Simulation summary

At the r²SCAN level, wurtzite GaP (P6_3mc, hexagonal) shows a mean linear expansion coefficient α at 1000 K of 6.4 10⁻⁶/K and a mean linear expansion coefficient α at 1300 K of 6.4 10⁻⁶/K.

At the r²SCAN level, full-Heusler Ni2HfSn (Fm-3m, cubic) shows a mean linear expansion coefficient α at 1000 K of 14.0 10⁻⁶/K and a mean linear expansion coefficient α at 1300 K of 14.1 10⁻⁶/K.